With r²SCAN+rVV10, we obtain for CaC₁₈ (P-62m) a width of hyperbolic range of 0.44 eV and a mean interband ε2 from 800 to 2500 nm of 7.7. With r2SCAN, we obtain for LaAu₈Al₂ (P-1) an elastic constant (C44) of 24.5 GPa, an elastic constant (C55) of 27.2 GPa, an elastic constant (C66) of 34.0 GPa, an elastic constant (C14) of 8.9 GPa, an elastic constant (C15) of 6.7 GPa and an elastic constant (C16) of 2.8 GPa. Calculations on Ca₄Au₅Si₃ (Cm) with r2SCAN (remark: metallic, and in good metals electrons carry most of the heat) yield a bulk over shear modulus of 2.10, a longitudinal sound speed of 4.02 km/s, a transverse sound speed of 2.17 km/s, a mean sound speed of 2.42 km/s, a Debye temperature of 263 K and a minimum lattice thermal conductivity of 0.62 W/(m K). Calculations on chlorine substituting for oxygen in scheelite-type calcium selenate with r²SCAN with HSE06 band edges yield a transition level above valence band (+1/0) of 3.03 eV, a transition level below conduction band (+1/0) of 2.75 eV, a transition level above valence band (0/-1) of 3.35 eV and a transition level below conduction band (0/-1) of 2.43 eV. With r2SCAN, we obtain for Ca3Cu2Si4 (C2/m) a field gradient Vzz (Cu) of 5.36 ×10²¹ V/m², a field gradient's asymmetry (Cu) of 0.41, a quadrupole coupling size (Cu) of 28.5 MHz and a highest NQR line (Cu) of 14.7 MHz. With r2SCAN, we obtain for LaAuO₂ (P6₃/mmc) a vibrational free energy (50 K) of 45 meV/atom, a vibrational free energy (100 K) of 40 meV/atom, a vibrational free energy (200 K) of 21 meV/atom, a vibrational free energy (298 K) of -8 meV/atom, a vibrational free energy (600 K) of -134 meV/atom and a vibrational free energy (1000 K) of -360 meV/atom. Calculations on ZrPd₃ (Pm-3m) with r2SCAN yield a net moment of 0.0 μB per atom. With r²SCAN+U, we obtain for NaAgPuBr₆ (P-31c) a band centre from the valence band top (filled shells, Br 4p) of -1.78 eV. With r2SCAN, we obtain for PdAuZnAl (P4mm) a width of hyperbolic range of 0.00 eV and a mean interband ε2 from 800 to 2500 nm of 16. With PET-MAD-S 1.6 (machine-learned potential), we obtain for Au₃NbTe₄ (P-43m) a shear modulus (Hill average) of 15.08 GPa, a Young's modulus (Hill average) of 39.45 GPa, an elastic constant C11 of 62.90 GPa, an elastic constant C12 of 19.96 GPa, an elastic constant C44 of 11.86 GPa and a Poisson's ratio (Hill average) of 0.308. With HSE06, we obtain for a vacant oxygen site in lanthanum silver oxysulfide (P4/nmm) (remark: further charges may be stable; The perfect crystal gains by a distortion that a defect or a carrier set off in another calculation, so it is probably unstable at 0 K, and these numbers are for the undistorted form) a transition level above valence band (+2/+1) of 1.74 eV and a transition level below conduction band (+2/+1) of 0.63 eV. With r2SCAN, we obtain for W₂O₃(PO₄)₂ (Pnma) a highest polar longitudinal frequency of 1253 cm-1. With r2SCAN, we obtain for barium gallate (Cc) a bulk modulus of 44 GPa. Calculations on Y₅Rh₂Ga (I4/mcm) with r2SCAN yield a states at the Fermi level per eV per atom of its element (Y 4d) of 0.88, a states at the Fermi level per eV per atom of its element (Rh 4d) of 0.33, a states at the Fermi level per eV per atom of its element (Ga 4s) of 0.016 and a states at the Fermi level per eV per atom of its element (Ga 4p) of 0.60. With r²SCAN+rVV10, we obtain for Ru(SO4)2 (C2/m) an energy above hull of 17 meV/atom, a cohesive energy of 4.45 eV/atom and a density of 3.48 g/cm³. Calculations on Ir2Cu2S5O (P1) with PBEsol+DMFT yield a largest lasting moment of a d shell in the paramagnet of 0.003 μB, a largest instantaneous moment of a d shell of 0.309 μB and a mass enhancement of the quasiparticles of 1.000.